Simulation summary

GGA-PBE run on Rb2AgMoF6 (space group Fm-3m) finished: atomic volume = 18.4 Å3/atom
r²SCAN run on BaO (space group P63/mmc, hexagonal) finished: calculated density = 5.12 g/cm3, energy above the convex hull of competing phases = 42 meV per atom, E_coh = 5.16 eV/atom; vs experiment: BaO (Fm-3m): cohesive energy = 983 kJ/mol (298 K, standard enthalpy of atomisation); BaO (halite, Fm-3m): density = 6.09 g/cm³ (calculated from molar volume)